Calculated properties

With PBEsol, we obtain for EuTl2 (space group P63/mmc) a volume of the unit cell (Z = 2) of 171.1 Å³ and a volume per atom of 28.52 Å³.
With PBE+D3(BJ), we obtain for In2SeS (space group Cm) a volume of the unit cell of 660.5 Å³ and a number of formula units Z of 6.
With r²SCAN, we obtain for CaMn2B2C (space group I4/mmm) a volume of the unit cell (Z = 2) of 151.1 Å³.
Calculations on CaLaCo4Ge4 (space group P4/mmm) with r²SCAN yield a volume of the unit cell of 168.3 Å³ and a number of atoms in the cell of 10.
With PET-OMat-S (machine-learned potential), we obtain for Pd8InSn2 (space group Immm) a volume of the unit cell (22 atoms) of 380.4 Å³ and a volume per atom of 17.29 Å³.
Calculations on ordered NiS0.5Se0.5 (space group P-4m2) with r²SCAN yield a volume of the unit cell of 67.98 Å³ and a number of atoms in the cell of 4.
With PBEsol, we obtain for InH3O3 (space group P63/m) a volume of the unit cell of 127.6 Å³, a number of formula units Z of 2 and a volume per atom of 9.113 Å³.
With r²SCAN, we obtain for SrAl2Ge2 (space group P-3m1) a volume of the unit cell of 115.5 Å³ and a number of atoms in the cell of 5.
With PBEsol, we obtain for BaCaCdPAs (space group Cmc21) a volume of the unit cell (Z = 4) of 533.1 Å³.
Calculations on Co4RuBe20Al4Si (space group R3m) with r²SCAN yield a volume of the unit cell (hexagonal axes, 90 atoms) of 788.4 Å³.
With r²SCAN, we obtain for Mg16Al12Sn (space group Cm) a volume of the unit cell of 1152 Å³ and a number of formula units Z of 2.
Calculations on zinc-blende CdSe with AM05 yield a volume of the unit cell of 228.4 Å³ and a number of formula units Z of 4.
Calculations on Li2MoO4 (space group Pnma) with r²SCAN yield a volume of the unit cell (Z = 4) of 371.6 Å³.
Calculations on CuGa3Ge (space group P3121) with PET-OMat-S (machine-learned potential) yield a volume of the unit cell of 264.0 Å³ and a number of formula units Z of 3.
With r²SCAN, we obtain for TaFe2Ni (space group P4/mmm) a volume of the unit cell of 49.76 Å³ and a number of atoms in the cell of 4.
Calculations on VWSi2C4 (space group P3m1) with r2SCAN+SOC yield a volume of the unit cell of 89.08 Å³ and a number of atoms in the cell of 8.